First-principles data

r2SCAN gives Ti<sub>4</sub>CuInN<sub>2</sub> (P-6m2) a unit-cell volume (8 atoms) of 106.8 Å³.
r2SCAN predicts that Ba<sub>4</sub>La<sub>2</sub>HfTi<sub>5</sub>H<sub>6</sub>O<sub>12</sub> (P-3m1) has a unit-cell volume of 397.2 Å³ and a number of atoms in the cell of 30.
MACE-MPA-0 (machine-learned potential) predicts that CaY2CrO6 (R-3) has a unit-cell volume (hexagonal axes, Z = 3) of 391.8 Å³.
SevenNet-0 (machine-learned potential) gives Li2ZnPbO4 (I-42m) a unit-cell volume of 205.7 Å³ and a number of formula units Z of 2.
SevenNet-0 (machine-learned potential) gives BaPd<sub>2</sub>Zn<sub>2</sub> (Fmmm) (remark: doubtful: it relaxed to a cell whose proportions differ from the given one's by over 8%) a unit-cell volume of 442.1 Å³, a number of formula units Z of 4 and a volume per atom of 22.11 Å³.
r2SCAN predicts that AgAu<sub>2</sub>Zn<sub>2</sub> (C2/m) has a unit-cell volume of 160.4 Å³ and a number of formula units Z of 2.
HSE06 gives Pb<sub>2</sub>Si<sub>2</sub>CGe<sub>3</sub> (Cm) a unit-cell volume of 362.6 Å³ and a number of atoms in the cell of 16.
r2SCAN+rVV10 predicts that LuAgTe<sub>2</sub> (P-42<sub>1</sub>m) has a unit-cell volume of 224.5 Å³ and a number of atoms in the cell of 8.
PBEsol predicts that In<sub>2</sub>AsB<sub>2</sub>P<sub>5</sub> (I-4m2) has a unit-cell volume of 356.4 Å³ and a number of formula units Z of 2.
r2SCAN predicts that BaCu<sub>2</sub>O<sub>2</sub> (I4<sub>1</sub>/amd) has a unit-cell volume (20 atoms) of 329.2 Å³ and a volume per atom of 16.46 Å³.
optB88-vdW gives PdAl<sub>2</sub> (Fm-3m) a unit-cell volume (Z = 4) of 216.4 Å³.
rSCAN gives RbNaPtC<sub>2</sub> (P3m1) a unit-cell volume of 115.9 Å³ and a number of formula units Z of 1.
PET-MAD-S 1.6 (machine-learned potential) predicts that IrIn<sub>2</sub> (Fddd) has a unit-cell volume of 962.1 Å³ and a number of atoms in the cell of 48.
SevenNet-0 (machine-learned potential) gives ordered Ge<sub>1.5</sub>Si<sub>1.5</sub>N<sub>4</sub> (C2) a unit-cell volume of 297.4 Å³ and a number of atoms in the cell of 28.
CHGNet 0.3.0 (machine-learned potential) predicts that Mn<sub>6</sub>AlGaC<sub>2</sub> (Fm-3m) has a unit-cell volume of 441.2 Å³, a number of formula units Z of 4 and a volume per atom of 11.03 Å³.
PBEsol predicts that Hf<sub>2</sub>ZrSiO<sub>8</sub> (Pmm2) has a unit-cell volume of 126.0 Å³, a number of formula units Z of 1 and a volume per atom of 10.50 Å³.